| Formula | Space group | Functional | Result |
|---|---|---|---|
| tetragonal ScFe4Al8 | I4/mmm | DFT (r2SCAN) | unit cell volume 368.4 Å³; number of atoms in the cell 26 |
| tetragonal NaNbO3 | P4mm | hybrid DFT (HSE06) | conventional cell volume (Z = 1) 61.70 Å³; volume per atom 12.34 Å³ |